First-principles data

tetragonal TlLi<sub>2</sub>NaI<sub>4</sub> (No. 121) by r²SCAN+rVV10 -> distance between the nearest lithium and iodine atoms 2.79 Å, distance between the nearest sodium and iodine atoms 3.04 Å, distance between the nearest thallium and iodine atoms 3.34 Å
rhombohedral FeLa<sub>7</sub>Br<sub>12</sub> (No. 148) by r²SCAN+rVV10 -> distance between the nearest lanthanum and iron atoms 2.77 Å, distance between the nearest lanthanum and bromine atoms 3.03 Å
orthorhombic Zn<sub>2</sub>NiSc<sub>3</sub> (No. 65) by DFT (r2SCAN) -> distance between the nearest scandium and nickel atoms 2.70 Å, distance between the nearest scandium and zinc atoms 2.85 Å
orthorhombic Pd<sub>3</sub>ZrGe<sub>2</sub> (No. 26) by DFT (r2SCAN) -> distance between the nearest palladium and germanium atoms 2.40 Å, distance between the nearest zirconium and germanium atoms 2.81 Å
tetragonal PuCeNaCl<sub>6</sub> (No. 102) by r²SCAN+U -> distance between the nearest cerium and chlorine atoms 2.81 Å, distance between the nearest sodium and chlorine atoms 2.82 Å, distance between the nearest plutonium and chlorine atoms 2.84 Å
monoclinic C<sub>13</sub>H<sub>12</sub>F<sub>2</sub>N<sub>2</sub>O<sub>4</sub> (No. 7) by r²SCAN+rVV10 -> distance between the nearest hydrogen and oxygen atoms 0.97 Å, distance between the nearest hydrogen and nitrogen atoms 1.01 Å, distance between the nearest carbon and hydrogen atoms 1.08 Å, distance between the nearest carbon and oxygen atoms 1.23 Å, distance between the nearest carbon and nitrogen atoms 1.33 Å, distance between the nearest carbon and fluorine atoms 1.35 Å
monoclinic Ga<sub>3</sub>Ca<sub>2</sub>Ba<sub>2</sub> (No. 12) by DFT (r2SCAN) -> Ga–Ga nearest-neighbor distance 2.66 Å, distance between the nearest calcium and gallium atoms 3.12 Å, distance between the nearest barium and gallium atoms 3.39 Å
triclinic C<sub>13</sub>H<sub>18</sub>N<sub>2</sub>O<sub>4</sub> (No. 2) by r²SCAN+rVV10 -> distance between the nearest hydrogen and oxygen atoms 0.98 Å, distance between the nearest carbon and hydrogen atoms 1.09 Å, N–N nearest-neighbor distance 1.13 Å, distance between the nearest carbon and oxygen atoms 1.21 Å, distance between the nearest carbon and nitrogen atoms 1.30 Å, C–C nearest-neighbor distance 1.45 Å
monoclinic Al<sub>3</sub>ZnMg (No. 11) by DFT (r2SCAN) -> distance between the nearest zinc and aluminum atoms 2.56 Å, distance between the nearest magnesium and zinc atoms 2.76 Å
Ti2Fe2CoIrGa2 (P-4m2) by DFT (r2SCAN) -> distance between the nearest cobalt and gallium atoms 2.51 Å, distance between the nearest iron and gallium atoms 2.51 Å, distance between the nearest titanium and iron atoms 2.52 Å, distance between the nearest titanium and iridium atoms 2.56 Å
tetragonal Ga<sub>3</sub>IrNi<sub>4</sub>Y<sub>2</sub> (No. 115) by DFT (r2SCAN) -> distance between the nearest nickel and gallium atoms 2.37 Å, distance between the nearest nickel and iridium atoms 2.45 Å, distance between the nearest yttrium and nickel atoms 2.97 Å
tetragonal Al<sub>2</sub>Ga<sub>9</sub>Zn (No. 123) by DFT (r2SCAN) -> distance between the nearest zinc and aluminum atoms 2.68 Å, Ga–Ga nearest-neighbor distance 2.69 Å
tetragonal DyPrLi<sub>2</sub>O<sub>2</sub>Se<sub>2</sub> (No. 99) by DFT (r2SCAN) -> distance between the nearest dysprosium and oxygen atoms 2.24 Å, distance between the nearest praseodymium and oxygen atoms 2.35 Å, distance between the nearest lithium and selenium atoms 2.52 Å
orthorhombic Ag<sub>3</sub>Gd<sub>2</sub>RbTe<sub>5</sub> (No. 63) by r²SCAN+rVV10 -> distance between the nearest silver and tellurium atoms 2.76 Å, distance between the nearest gadolinium and tellurium atoms 3.08 Å, distance between the nearest rubidium and tellurium atoms 3.67 Å
La2MgAlTe5 (Cmc21) by r²SCAN+rVV10 -> distance between the nearest aluminum and tellurium atoms 2.58 Å, distance between the nearest magnesium and tellurium atoms 2.87 Å, distance between the nearest lanthanum and tellurium atoms 3.25 Å
BaLa2ScO5 (Immm) by DFT (r2SCAN) -> distance between the nearest scandium and oxygen atoms 2.02 Å, distance between the nearest lanthanum and oxygen atoms 2.39 Å, distance between the nearest barium and oxygen atoms 3.05 Å
monoclinic Nb<sub>9</sub>O<sub>25</sub>P (No. 5) by DFT (r2SCAN) -> distance between the nearest phosphorus and oxygen atoms 1.54 Å, distance between the nearest niobium and oxygen atoms 1.78 Å
Cs4Au2HBr (P2/m) by r²SCAN+rVV10 -> distance between the nearest cesium and hydrogen atoms 3.34 Å, distance between the nearest cesium and gold atoms 3.50 Å, distance between the nearest cesium and bromine atoms 3.52 Å
monoclinic NiLa<sub>5</sub> (No. 8) by DFT (r2SCAN) -> distance between the nearest lanthanum and nickel atoms 2.88 Å, La–La nearest-neighbor distance 3.61 Å
trigonal NpFeBr<sub>6</sub> (No. 162) by r²SCAN+U+rVV10 -> distance between the nearest iron and bromine atoms 2.64 Å, distance between the nearest neptunium and bromine atoms 2.77 Å
triclinic C<sub>4</sub>H<sub>12</sub>F<sub>2</sub>Ga<sub>2</sub>N<sub>2</sub>O<sub>8</sub>P<sub>2</sub> (No. 2) by r²SCAN+rVV10 -> distance between the nearest nitrogen and hydrogen atoms 1.03 Å, distance between the nearest hydrogen and carbon atoms 1.09 Å, distance between the nearest phosphorus and oxygen atoms 1.52 Å, distance between the nearest gallium and fluorine atoms 1.81 Å
orthorhombic Ga<sub>4</sub>Ir<sub>5</sub>Y<sub>2</sub> (No. 69) by DFT (r2SCAN) -> distance between the nearest iridium and gallium atoms 2.43 Å, distance between the nearest yttrium and gallium atoms 3.18 Å
Na2LiMnAs2 (Ibam) by DFT (r2SCAN) -> distance between the nearest manganese and arsenic atoms 2.51 Å, distance between the nearest lithium and arsenic atoms 2.64 Å, distance between the nearest sodium and arsenic atoms 3.02 Å
monoclinic KSbS<sub>3</sub> (No. 4) by r²SCAN+rVV10 -> S–S nearest-neighbor distance 2.06 Å, distance between the nearest antimony and sulfur atoms 2.33 Å, distance between the nearest potassium and sulfur atoms 3.17 Å
orthorhombic TaTiKO<sub>5</sub> (No. 62) by DFT (r2SCAN) -> distance between the nearest titanium and oxygen atoms 1.78 Å, distance between the nearest tantalum and oxygen atoms 1.79 Å, distance between the nearest potassium and oxygen atoms 2.79 Å
triclinic C<sub>28</sub>H<sub>20</sub>Fe<sub>2</sub>N<sub>4</sub>O<sub>20</sub>Sr (No. 2) by r²SCAN+rVV10 -> distance between the nearest strontium and oxygen atoms 2.54 Å
orthorhombic Bi<sub>2</sub>Pu (No. 63) by r²SCAN+rVV10 -> Bi–Bi nearest-neighbor distance 3.22 Å, distance between the nearest plutonium and bismuth atoms 3.26 Å
orthorhombic Pt<sub>5</sub>Rh<sub>2</sub>Co (No. 69) by DFT (r2SCAN) -> distance between the nearest cobalt and platinum atoms 2.73 Å, Pt–Pt nearest-neighbor distance 2.73 Å, Rh–Rh nearest-neighbor distance 2.73 Å
cubic MnCu<sub>6</sub>O<sub>8</sub> (No. 225) by r²SCAN+U -> distance between the nearest copper and oxygen atoms 1.89 Å, distance between the nearest manganese and oxygen atoms 2.21 Å
monoclinic La<sub>6</sub>GeSi<sub>2</sub>Br<sub>3</sub> (No. 12) by r²SCAN+rVV10 -> distance between the nearest lanthanum and silicon atoms 2.98 Å, distance between the nearest lanthanum and germanium atoms 3.01 Å, distance between the nearest lanthanum and bromine atoms 3.24 Å
orthorhombic Pu<sub>2</sub>CrSrN<sub>4</sub> (No. 63) by DFT (r2SCAN) -> distance between the nearest chromium and nitrogen atoms 1.85 Å, distance between the nearest plutonium and nitrogen atoms 2.31 Å, distance between the nearest strontium and nitrogen atoms 2.82 Å
cubic Rh<sub>7</sub>La<sub>4</sub>P<sub>6</sub> (No. 229) by DFT (r2SCAN) -> distance between the nearest rhodium and phosphorus atoms 2.52 Å, distance between the nearest lanthanum and rhodium atoms 2.99 Å